First-principles data

[r²SCAN] tetragonal MgGaAl2 intermetallic in P4/mmm, tetragonal: cell volume = 68.68 Å³, number of atoms in the cell = 4, volume per atom = 17.17 Å³